DFT results

PuTaO4 in P2/c
functional: r²SCAN
magnitude of the Pu spin magnetic moment with spin-orbit coupling: 4.23 μ_B

Cr3PdPt12 in P4/mmm
functional: r²SCAN
magnitude of the Pd spin magnetic moment with spin-orbit coupling: 0.23 μ_B

Co2 Ir3 Rh4 in C2/m
functional: r²SCAN
magnitude of the Co spin magnetic moment with spin-orbit coupling: 2.07 μ_B

C4 Fe1 Hg1 N4 S4 in I-4
functional: r²SCAN
magnitude of the Fe spin magnetic moment with spin-orbit coupling: 3.22 μ_B
net μ_spin (SOC): 4.00 μB per formula unit